InZn4Y in Cmmm
functional: PET-OMat-S (machine-learned potential)
unit-cell volume: 225.8 Å³
number of formula units Z: 2